r²SCAN gives rhombohedral Sc₄Ru₂PdGa (space group R-3m, No. 166) a field gradient Vzz (Ru) of -1.37 ×10²¹ V/m², a field gradient's asymmetry (Ru) of 0.00, a quadrupole coupling size (Ru) of 15.2 MHz, a highest NQR line (Ru) of 4.57 MHz, a field gradient Vzz (Pd) of -0.33 ×10²¹ V/m² and a field gradient's asymmetry (Pd) of 0.00.
r²SCAN predicts that the (0001) face of boron carbide (B₁₃C₂) (a half layer of B termination above 3 B) has a surface energy of 2.5 J/m².
r²SCAN predicts that trigonal AgIrTeO₆ (space group P-31c, No. 163) has a rms displacement at 298 K (Ag, c) of 0.106 Å, a rms displacement at 298 K (Ag, perpendicular to c) of 0.096 Å, a rms displacement at 298 K (Ir, c) of 0.089 Å, a rms displacement at 298 K (Ir, perpendicular to c) of 0.071 Å, a rms displacement at 298 K (Te, c) of 0.099 Å and a rms displacement at 298 K (Te, perpendicular to c) of 0.070 Å.
r²SCAN gives Mg2Si2AsP3 (space group C2) (remark: signs depend on the cell's orientation) a Pockels coefficient (r63) of 1.41 pm/V and a Pockels coefficient (r22) of 0.29 pm/V.
r2SCAN+U gives monoclinic BaVO(H₂PO₄)(PO₄)·H₂O (space group P2₁/c, No. 14) (remark: the magnetic order is undecided) a net moment of 0.1 μB per atom.
r2SCAN+rVV10 predicts that the 121Sb Mössbauer spectrum of NaSbH2Cl8 (space group C2/m) has an isomer shift against InSb (Sb) of 4.72 mm/s, a quadrupole coupling (Sb) of 1.76 mm/s, a field gradient Vzz (Sb) of -4.01 ×10²¹ V/m² and a field gradient's asymmetry (Sb) of 0.04.
r²SCAN gives orthorhombic LaCuSnS₃ (space group Pnma, No. 62) an energy above hull of 48 meV/atom, a cohesive energy of 4.58 eV/atom, a density of 5.19 g/cm³ and a formation energy with spin-orbit coupling of -1.251 eV/atom.
HSE06 predicts that a thin (11-20)-oriented layer of Pd₂AsTe (thickness ~8 Å, S replacing the outermost Te atoms) (remark: doubtful) has a density of states within about 0.2 eV of the Fermi level of 0.316 states/eV per atom.
HSE06, on the structure from r2SCAN, of the electrons alone, at long wavelengths predicts that orthorhombic silver sesquioxide (space group Fdd2, No. 43) has a refractive index in HSE06 of 2.960 and a birefringence in HSE06 of 0.829.
PBEsol predicts that monoclinic AgCuBi (space group C2/m, No. 12) has a lowest optical phonon at the zone centre (negative if imaginary) of 50.02 cm⁻¹.
HSE03 gives tetragonal Mo₆PtNi (space group P4/mmm, No. 123) a density of states within about 0.4 eV of the Fermi level of 0.718 states/eV per atom.
r2SCAN+rVV10 predicts that triclinic GaIF (space group P-1, No. 2) has a nearest neighbours (Ga–F) of 1.95 Å and a nearest neighbours (Ga–I) of 2.47 Å.
r2SCAN+rVV10 predicts that monoclinic CaAl₂Br₈ (space group C2/m, No. 12) has a quadrupole coupling size (Al) of 4.79 MHz and a highest NQR line (Al) of 1.42 MHz.
r²SCAN predicts that Yb3Rh4Ge13 (space group Pm-3n) has a field gradient Vzz (Rh) of 3.25 ×10²¹ V/m² and a field gradient's asymmetry (Rh) of 0.00.
r2SCAN+rVV10 predicts that monoclinic BaPaZnP₃ (space group P2₁/m, No. 11) has an energy above hull of 29 meV/atom, a cohesive energy of 4.66 eV/atom, a density of 5.65 g/cm³ and a formation energy with spin-orbit coupling of -1.098 eV/atom.
r²SCAN gives triclinic Nd₂Cu(SO₄)₂(TeO₃)₂ (space group P-1, No. 2) (at 600 kelvin) a lattice thermal conductivity within one 100 nm grain (c) of 0.91 W/(m K).
isotropic Eliashberg theory in r2SCAN gives trigonal Sc₂TiN₃ (space group P-3m1, No. 164) (spin-orbit: if heavy) a superconducting temperature by isotropic Eliashberg theory in r2SCAN, with any correction for spin-orbit coupling of 0.4 K.
r2SCAN+U+rVV10 predicts that rhombohedral NaV₃Br₈ (space group R-3m, No. 166) has a calculated band gap of 0.0 eV.
r²SCAN predicts that orthorhombic Zr₂Ir₂Al (space group Immm, No. 71) has a shear modulus of 53.1 GPa, a Young's modulus of 145 GPa, a Poisson ratio of 0.37, a density of 10.9 g/cm³, a hydrostatic bulk modulus of 184 GPa and a universal anisotropy index of 1.2.
SCAN+rVV10 gives orthorhombic ordered Mo₀.₂₅W₀.₇₅ (space group Immm, No. 71) (+1% biaxial strain parallel to (010)) a volume of 16 Å³ per atom.
r²SCAN predicts that tetragonal CeThS₄ (space group P4/mmm, No. 123) has a bulk modulus of 87 GPa.
HSE06 gives orthorhombic CmPoCl (space group Pnma, No. 62) a calculated band gap of 1.5 eV.
r²SCAN predicts that rhombohedral Ca₂Co₇ (space group R-3m, No. 166) has a net moment of 1.3 μB per atom.
r2SCAN+rVV10 predicts that Rb3TeSe (space group P-6) has an energy above hull of 2 meV/atom, a cohesive energy of 2.72 eV/atom, a density of 3.72 g/cm³ and a formation energy with spin-orbit coupling of -1.177 eV/atom.